| Compound | Space group | Case | Method | Result |
|---|---|---|---|---|
| orthorhombic NiSi(111) covered by hcp Lu(101̄0) | - | - | r2SCAN+rVV10 | separation work 3.96 J m-2; shortest interatomic distance across the interface 2.53 Å; ΔΦ (Lu relative to NiSi) -0.853 eV |
| Zn₅CuY₂ | Cmcm | - | DFT (r2SCAN) | absorption cross section per unit volume of a small sphere in water from 400 to 700 nm 26 μm²/μm³; absorption cross section per unit volume of a small sphere in water from 700 to 1350 nm 3.5 μm²/μm³ |
| NbHf₂Ge₆ | C222 | - | DFT (r2SCAN) | mean Bader charge on hafnium atoms 1.42 e; mean Bader charge on niobium atoms 0.95 e; mean Bader charge on germanium atoms -0.63 e |
| ZnY₆Ge₂S₁₄ (101̄0) | P3 | S-terminated, with S and Y beneath | DFT (r2SCAN) | mean specific surface energy 0.67 J m-2; occupied surface-state level above the bulk VBM 0.43 eV; tensile surface stress averaged over both faces and all in-plane directions 1.5 N/m |